ScGaAl2N4 (P-42m) by PBE → unit cell volume 95.41 Å³, number of formula units Z 1, volume per atom 11.93 Å³
Mg3CTe (Pm-3m) by r2SCAN → unit cell volume (Z = 1) 89.15 Å³
Ir$_{2}$FeGa (#124) by r2SCAN → unit cell volume 872.3 Å³, number of atoms in the cell 64
Cs2KMoBr6 (Fm-3m) by HSE06 → unit cell volume (Z = 4) 1518 Å³, volume per atom 37.95 Å³